| Crystal | Space group | System | Method | Result |
|---|---|---|---|---|
| tetragonal Tc4Al3 | I4/mmm | - | r²SCAN | ρ(300 K) for 8 nm × 8 nm wire (r2SCAN, SOC-corrected where applicable) 30.7 μΩ cm; Drude relaxation time at 300 K (r2SCAN, with any spin-orbit correction) 20.0 fs; ρ_ph(77 K) from Ziman's formula (r2SCAN, with any SOC correction) 2.49 μΩ cm; unscreened plasma frequency ω_p from the r²SCAN functional 3.26 eV; temperature coefficient of the phonon-limited resistivity at 300 K (r2SCAN, with any spin-orbit correction) 0.390 % per K; resistivity anisotropy ρ_max/ρ_min (r2SCAN, with any spin-orbit correction) 5.20 |
| rhombohedral Zr3NbC4 | R-3m | - | r²SCAN | ρ(300 K) for 8 nm × 8 nm wire (r2SCAN, SOC-corrected where applicable) 59.2 μΩ cm; Drude relaxation time at 300 K 7.4 fs; ρ_ph(77 K) from Ziman's formula (r2SCAN, with any SOC correction) 3.65 μΩ cm; unscreened plasma frequency ω_p from the r²SCAN functional 4.24 eV; temperature coefficient of the phonon-limited resistivity at 300 K (r2SCAN, with any spin-orbit correction) 0.447 % per K; resistivity anisotropy ρ_max/ρ_min (r2SCAN, with any spin-orbit correction) 1.03 |
| 211 MAX phase V2AlC | - | - | r²SCAN | ρ(300 K) for 8 nm × 8 nm wire (r2SCAN, SOC-corrected where applicable) 22.0 μΩ cm; Drude relaxation time at 300 K (r2SCAN, with any spin-orbit correction) 15.6 fs; ρ_ph(77 K) from Ziman's formula (r2SCAN, with any SOC correction) 1.08 μΩ cm; unscreened free-carrier plasma energy (r2SCAN meta-GGA, any SOC correction included) 4.11 eV; temperature coefficient of the phonon-limited resistivity at 300 K (r2SCAN, with any spin-orbit correction) 0.458 % per K; electrical resistivity anisotropy ratio (max/min) 4.44 |
| orthorhombic CrB | Cmcm | spin-orbit: if heavy | r²SCAN | ρ(300 K) for 8 nm × 8 nm wire (r2SCAN, SOC-corrected where applicable) 15.4 μΩ cm |